DFT results

Formula & Space group & Theory & Real dielectric function ε_1(633 nm) & Imaginary part of the dielectric constant at a wavelength of 633 nm \\
\hline
Zr2Hf3YN6 & #12 & r²SCAN & -14 & 5.0 \\
Cu3PdLa2P4 & #115 & r²SCAN & 8.2 & 18 \\
In2Ca3Ge4 & #12 & r²SCAN & 9.2 & 26 \\
cubic Laves phase Co2Hf & - & r²SCAN & -1.7 & 37 \\
YPt2AlSi & P4/nmm & r²SCAN & -6.1 & 9.6 \\
Ca2AgIn8 & P4/mmm & r²SCAN & -23 & 18 \\
Sr2Pd5Ga3 & Ibam & r²SCAN & -9.7 & 13 \\
Al3Zn8Ba3 & #71 & r²SCAN & -4.7 & 25 \\
Cu4MgCa & #216 & r²SCAN & -14 & 12 \\
Ru2WV5 & #139 & r²SCAN & 7.7 & 29 \\
Sn4InMg3 & #123 & r²SCAN & -30 & 24 \\
Pt2HfSc & #63 & r²SCAN & -6.6 & 16 \\
BiAu8Sr2 & #12 & r²SCAN & -9.2 & 17 \\
Bi3Pd3Sr & #176 & r²SCAN+rVV10 & -2.7 & 17 \\
BiAu2Pd & #123 & r²SCAN & -6.6 & 22 \\
AgPtLa2 & #123 & r²SCAN & 2.5 & 15 \\
PtRu2V & #123 & r²SCAN & -3.2 & 52 \\
Al5Ru6Zr & #71 & r²SCAN & 0.23 & 8.7 \\
Ti5Te & #189 & r²SCAN & -0.92 & 34 \\
Au5Si & P1 & r²SCAN & -9.3 & 25 \\
Al2Zn2Mg & #139 & r²SCAN & 2.0 & 60 \\
HfTiRh & P4/nmm & r²SCAN & 0.38 & 31 \\
Zr2AsTe2 & #166 & r²SCAN+rVV10 & 7.8 & 13 \\
YSc2Rh3 & P4/mmm & r²SCAN & -4.5 & 11 \\